Mg2VO3 in P-3m1 was studied in spin-polarised G0W0@HSE06 (with PBEsol+U's spin-orbit coupling added), where its conduction-band-edge exchange splitting ΔE_ex (G₀W₀/HSE06 + SOC) equals 0.00 eV, its HSE06+G0W0 band gap with spin-orbit coupling equals 3.85 eV and its energy of the lowest unoccupied d state above the CBM (G0W0 on HSE06, with SOC) equals 1.25 eV.